First-principles data

Task: estimate the r²SCAN+rVV10 result for In3GaBr4 (space group Cmcm).
Answer: density 4.96 g/cm^3, formation energy with respect to competing phases 27 meV/atom and cohesive energy of the solid 2.81 eV/atom

Q: What does r²SCAN+U give for Al2V3O6 (space group C2/m, No. 12)?
A: The density is 4.75 g/cm^3 and the formation energy with respect to competing phases is 118 meV/atom.

Q: What does DFT (PBEsol) give for Cs3AuF6 (space group C2/m, No. 12)?
A: The density is 5.14 g/cm^3.

In the lab, MgS (Fm-3m) shows a density of 2.68 g/cm³ (pycnometry) and a cohesive energy of 185 kcal/mol (six-coordinate structure).
Task: estimate the DFT (PBE) result for magnesium monosulfide (space group P42/mnm, No. 136).
Answer: density 1.94 g/cm^3, formation energy with respect to competing phases 29 meV/atom and cohesive energy of the solid 3.69 eV/atom

Q: What does DFT (r2SCAN) give for CuTaO3 (space group R-3c, No. 167)?
A: The density is 8.83 g/cm^3, the formation energy with respect to competing phases is 82 meV/atom and the cohesive energy of the solid is 6.31 eV/atom.

Task: estimate the DFT (r2SCAN) result for K2CoMnO4 (space group C2221).
Answer: density 3.41 g/cm^3, formation energy with respect to competing phases 61 meV/atom, cohesive energy of the solid 4.32 eV/atom and density of states at the Fermi energy 0.10 per eV per atom

Task: estimate the DFT (r2SCAN) result for NaBaZn3As3 (space group P4/nmm).
Answer: density 5.49 g/cm^3, formation energy with respect to competing phases 18 meV/atom and cohesive energy of the solid 2.73 eV/atom

Q: What does r²SCAN+rVV10 give for Rb3AlCl6 (space group Fm-3m)?
A: The density is 2.73 g/cm^3, the formation energy with respect to competing phases is 50 meV/atom and the cohesive energy of the solid is 3.54 eV/atom.